1. chalcopyrite MgGeP2, P_{Ge}: r²SCAN with HSE06 band edges transition level above valence band (+1/0) 1.75 eV, transition level below conduction band (+1/0) 0.35 eV, transition level above valence band (0/-1) 1.91 eV, transition level below conduction band (0/-1) 0.20 eV
2. Li4Ta3NbO12 [R3], Nb on Ta's site, site 3a at 0 0 0.39: r²SCAN with HSE06 band edges transition level above valence band (0/-1) 4.55 eV, transition level below conduction band (0/-1) 0.63 eV
3. tetragonal rutile SnO2, Cl_{O}: HSE (remark: further charges may be stable) transition level above valence band (+1/0) 2.82 eV, transition level below conduction band (+1/0) 0.03 eV; vs lab value: SnO2 (rutile, P42/mnm): defect level below the conduction band 0.12 eV (for Cl, donor)
4. wurtzite ZnO [P63mc], F_{O}–V_{O} pair: HSE transition level above valence band (+3/+1) 1.19 eV, transition level below conduction band (+3/+1) 1.34 eV
5. MgBeSi2P4 [I-4], V_{Si}, Wyckoff 2d, x = 0, y = 0.5, z = 0.75: HSE transition level above valence band (+2/+1) 0.54 eV, transition level below conduction band (+2/+1) 1.44 eV, transition level above valence band (+1/0) 0.59 eV, transition level below conduction band (+1/0) 1.39 eV
6. columbite-type MgV2O6, vanadium-on-Mg antisite: HSE transition level above valence band (+3/+2) 1.54 eV, transition level below conduction band (+3/+2) 2.02 eV, transition level above valence band (+2/+1) 2.17 eV, transition level below conduction band (+2/+1) 1.39 eV, transition level above valence band (+1/-1) 2.34 eV, transition level below conduction band (+1/-1) 1.22 eV
7. BiGaTeO6 [P312], Mg_{Ga}: HSE transition level above valence band (0/-1) 0.01 eV, transition level below conduction band (0/-1) 3.57 eV
8. SrCaMgSbAs [Cmc21], La on Ca's site: HSE transition level above valence band (+1/0) 1.54 eV, transition level below conduction band (+1/0) 0.02 eV
9. ZnGa2GeN4 [I-42m], Ni_{Zn}: r²SCAN with HSE06 band edges (remark: further charges may be stable) transition level above valence band (+1/0) 1.09 eV, transition level below conduction band (+1/0) 1.90 eV
10. monoclinic HfO2 [P21/c], Mg on Hf's site next to Sn on Hf's site: PBE0 (remark: the host may rearrange around Mg_Hf–Sn_Hf(+2); the host may rearrange around Mg_Hf–Sn_Hf(+1); a lower state of Mg_Hf–Sn_Hf(+1) may be missing) transition level above valence band (+2/+1) 0.54 eV
11. WSeS [P-6m2], interstitial H: r²SCAN+rVV10 with HSE06 band edges transition level above valence band (+1/0) 1.12 eV, transition level below conduction band (+1/0) 0.05 eV
12. CaCuP [P63/mmc], P_{i}: HSE (remark: further charges may be stable) transition level above valence band (0/-1) 0.01 eV, transition level below conduction band (0/-1) 0.40 eV
13. C3H4BN2Cl3 [P-1], V_{Cl}, Wyckoff 2i, at 0.26 0.25 0.94 in direct coordinates: r²SCAN+rVV10 with HSE06 band edges transition level above valence band (+1/-1) 2.86 eV, transition level below conduction band (+1/-1) 2.83 eV
14. ordered Hf0.5Zr0.5O2 [Pc], Mg_{Hf}–W_{Hf} pair, atomically ordered alloy: HSE (remark: the host may rearrange around Mg_Hf–W_Hf(+2)) transition level above valence band (+2/+1) 0.76 eV, transition level below conduction band (+2/+1) 4.82 eV
15. beta-GaS, F_{S}: HSE transition level above valence band (+1/0) 1.29 eV, transition level below conduction band (+1/0) 1.11 eV, transition level above valence band (0/-1) 1.40 eV, transition level below conduction band (0/-1) 1.00 eV
16. amorphous Ta2O5, La on Ta's site, mean over sites: r²SCAN (remark: the same calculation in HSE06 failed its lab check; a learned potential made the glass) transition level above valence band (0/-1) 1.48 eV, transition level above valence band (-1/-2) 0.71 eV, transition level above valence band (0/-2) 1.10 eV
17. Ni2Sc2O7 [Fd-3m], Sc_{Ni}: r²SCAN with HSE06 band edges (remark: further charges may be stable) transition level above valence band (0/-1) 0.28 eV, transition level below conduction band (0/-1) 1.72 eV
18. Ba3P6O6N8 [P-3], Si on N's site, site 6g at 0.02 0.33 0.4: r²SCAN with HSE06 band edges transition level above valence band (+2/+1) 1.23 eV, transition level below conduction band (+2/+1) 4.79 eV, transition level above valence band (+1/0) 2.14 eV, transition level below conduction band (+1/0) 3.88 eV, transition level above valence band (0/-1) 3.12 eV, transition level below conduction band (0/-1) 2.90 eV
19. BiMg2O2(PO4) [Pnma], Sn_{Bi}: HSE transition level above valence band (+1/0) 1.79 eV, transition level below conduction band (+1/0) 3.29 eV, transition level above valence band (0/-1) 2.56 eV, transition level below conduction band (0/-1) 2.52 eV
20. LaTaO4 [Cmc21], interstitial H: DD-RSH-CAM (remark: The perfect crystal gains by a distortion that a defect or a carrier set off in another calculation, so it is probably unstable at 0 K, and these numbers are for the undistorted form) transition level above valence band (+1/-1) 4.68 eV, transition level below conduction band (+1/-1) 1.46 eV
21. Cu3Ga3SiSe8 [P-4], interstitial H: HSE transition level above valence band (+1/-1) 1.20 eV, transition level below conduction band (+1/-1) 0.78 eV
22. CuInZrSe3 [Cmcm], F_{Se}, on the 8f position with (x, y, z) = (0, 0.37, 0.05): r²SCAN with HSE06 band edges transition level above valence band (+1/0) 0.79 eV, transition level below conduction band (+1/0) 0.00 eV